First-principles data

CsCaTaO4 (P4/nmm) was studied in r²SCAN, where its computed E_gap equals 2.37 eV.

cubic BaCl2 (Fm-3m) was studied in HSE06@PBE, where its computed E_gap equals 6.93 eV.